DFT results

At the r²SCAN level, sudburyite (palladium antimonide) shows a volume-normalized absorption cross section of a small nanosphere in water (400–700 nm) of 22 μm²/μm³ and a volume-normalized absorption cross section of a small nanosphere in water (700–1350 nm) of 3.7 μm²/μm³.
At the r²SCAN with HSE06 band edges level, In_Hg in triclinic Hg₂P₂O₇·2H₂O (P-1) (site 2i at 0.26 0.64 0.26) (remark: further charges may be stable) shows a number of unpaired electrons in the +1 charge state of 0.00 and a number of unpaired electrons in the 0 charge state of 1.
According to rVV10, tetragonal AuGaF₅ (P4/n) (remark: doubtful: differences from other cells or methods may come from unequal k-meshes, smearings or other settings) has a N(E) within ~0.4 eV of EF of 0.254 states/eV per atom.
According to r²SCAN, Sr2Ir3Ge (R-3m) has a magnitude of CQ(Ge) of 13.1 MHz and a highest zero-field quadrupole resonance frequency of the Ge nuclei of 2.19 MHz.
At the r²SCAN+U level, monoclinic La₂CuPtO₆ (P2₁/c) shows a Cu-projected spin moment magnitude from a calculation with spin-orbit coupling of 0.68 μB and a net spin moment μS from a spin-orbit calculation of 0.99 μB per formula unit.
At the HSE06 level, the (O_N–Va_N) defect complex in β-silicon nitride shows a spin magnetic moment in the +2 charge state of 0 μB, a spin magnetic moment in the 0 charge state of 0 μB and a spin magnetic moment in the -1 charge state of 1 μB.
According to r²SCAN+U, triclinic Ca₂FeWO₆ (P1) has a minimum tungsten–oxygen bond distance d_min of 1.89 Å, a minimum iron–oxygen bond distance d_min of 2.02 Å and a minimum calcium–oxygen bond distance d_min of 2.30 Å.
According to r²SCAN+rVV10, NiAs-type zirconium monotelluride has a magnetic moment per atom of 0.00 μB per atom.
At the r²SCAN level, hexagonal Sc₃CoAl₃Si₂ (P-62m) shows a mean Bader charge on scandium atoms of 1.50 e, a mean Bader charge on cobalt atoms of -3.38 e, a mean Bader charge on aluminum atoms of 1.31 e and a mean Bader charge on silicon atoms of -2.53 e.
According to r²SCAN, monoclinic Ba₂Fe₂Ge₂N (C2/m) has a germanium 4p occupation number per atom of 3.5, a barycentre of the filled part of the Ge 4p band referenced to the Fermi energy of -2.12 eV, a nitrogen 2p occupation number per atom of 4.3 and a barycentre of the filled part of the N 2p band referenced to the Fermi energy of -3.88 eV.
According to r²SCAN + SOC, CB electrons in cubic DyAs (dysprosium arsenide) (Fm-3m) (remark: The undoped crystal's own electrons and holes change the coefficient by 10 μV/K or more up to 10²⁰ per cm³ at 300 K, up to 10²¹ at 600 K and up to 10²¹ at 900 K, and the second set's often at heavier doping and lower temperature too. Those values hang on the overlap, and on giving electrons and holes the same relaxation time. r2SCAN can close a real gap. In the DFT code and without spin-orbit coupling, HSE06 gives these bands no gap) has an absolute Seebeck coefficient S(T = 600 K) at doping level N = 1e+18 cm⁻³ of -14 μV K⁻¹, an absolute Seebeck coefficient S(T = 600 K) at doping level N = 1e+19 cm⁻³ of -14 μV K⁻¹, an absolute Seebeck coefficient S(T = 600 K) at doping level N = 1e+20 cm⁻³ of -16 μV K⁻¹ and an absolute Seebeck coefficient S(T = 600 K) at doping level N = 1e+21 cm⁻³ of -24 μV K⁻¹.
At the r²SCAN shifted to the HSE06 gap level, Ti2Pt2SnGe (Pm) shows a calculated absorption onset energy minus bandgap of 0.50 eV, a photon energy at which the direct absorption coefficient reaches 10 μm⁻¹ of 2.25 eV, an optical absorption coefficient for vertical transitions at a wavelength of 589 nm of 3.3 per μm and a photovoltaic efficiency limit of a 0.5 μm film from direct optical transitions of 18.3 %.
According to AMSET without the carriers' screening of phonons (r²SCAN's bands fitted to HSE06's, with spin-orbit coupling), hexagonal LaMg₂ZnP₃ (P6₃/mmc) has a μh (AMSET, 600 K) of 12 cm² V⁻¹ s⁻¹, a maximum p-type power factor at 600 K from AMSET of 8.2 μW/(cm K²), an AMSET-predicted Seebeck coefficient α at nh = 10¹⁹ cm⁻³ and T = 600 K of 396 μV K⁻¹, a p-type zT_max at 600 K for an assumed κ_lat of 0.38, an AMSET-calculated p-type mobility at 600 K along the axis with the second-highest mobility of 17 cm² V⁻¹ s⁻¹ and a hole POP scattering rate at 600 K (undoped crystal) of 207.9 per ps.
At the r²SCAN+rVV10 level, tetragonal Cd₂GeSe₄ (I-4) shows a B0 of 38 GPa.
At the r²SCAN+rVV10 level, P-phase copper(I) tetrathiomolybdate (at 300 K) shows a κ_lat of 7.4 W m⁻¹ K⁻¹, an isotopically pure lattice thermal conductivity of 7.5 W m⁻¹ K⁻¹, a κL at 100 nm grain size of 4.9 W m⁻¹ K⁻¹, a phonon thermal diffusivity of 4.3 mm²/s, a CV/V of 1.73 MJ/(m³ K) and a heat-capacity-weighted anharmonic linewidth (% of frequency) of 1.4.
At the r²SCAN level, rhombohedral CdHg₂S₂Se (R3m) (-2.25% biaxial strain in the (0001) plane, other dimensions held) shows an E(ε) − E(0) of 11.78 meV/atom and an average in-plane stress (tensile positive) of -3.101 GPa.
At the PBEsol level, tetragonal CsAgI₂ (P4/nmm) (remark: without LO-TO splitting) shows a highest Γ-point phonon frequency of 138 cm^-1.
At the r²SCAN level, rhombohedral SrMgPdAg (R3m) shows an average volume of strontium atoms by Bader partitioning of 21.6 Å3, an average volume of magnesium atoms by Bader partitioning of 8.8 Å3, an average volume of palladium atoms by Bader partitioning of 35.4 Å3 and an average volume of silver atoms by Bader partitioning of 32.7 Å3.
According to r²SCAN+rVV10, tetragonal Ga₄GeSb₂Se (I-42m) has a one-dimensional r.m.s. amplitude of vibration of gallium atoms at 298 K of 0.108 Å, a one-dimensional r.m.s. amplitude of vibration of germanium atoms at 298 K of 0.101 Å, a one-dimensional r.m.s. amplitude of vibration of antimony atoms at 298 K of 0.098 Å and a one-dimensional r.m.s. amplitude of vibration of selenium atoms at 298 K of 0.095 Å.
According to r²SCAN+U, HoMn2O5 (Pbam) (remark: 4f levels left out) has a formation energy relative to the convex hull of 0.0 meV/atom, a D_calc of 6.80 g/cm3 and a total moment (4f moments not included) of 0.00 μB per formula unit. In experiments on HoMn2O5 (Pbam), the density is 6.69 g/cm³ (X-ray).
According to vdW-DF2, trigonal Pb₂SnSSe₂ (P-3m1) has a calculated minimum direct band gap of 0.607 eV.
According to r²SCAN+rVV10, a (10-11)-oriented rhombohedral Mg₃In₄ surface (R-3) has a specific surface energy of 0.66 J/m².
At the GFN1-xTB (tight binding) level, HfSi5N8 (F-43m) shows a VRH Poisson's ratio of 0.278, a longitudinal sound velocity vl (polycrystalline) of 8.158 km/s, a transverse sound velocity vt of the polycrystalline aggregate of 4.526 km/s and a Debye temperature (elastic) of 704.5 K.
At the r²SCAN+rVV10 shifted to the HSE06 gap level, triclinic C₁₆H₂₀MnN₈O₆ (P-1) shows a calculated absorption onset energy minus bandgap of 0.05 eV, an optical absorption coefficient for vertical transitions at a wavelength of 589 nm of 7.5 per μm and a photovoltaic efficiency limit of a 0.5 μm film from direct optical transitions of 19.3 %.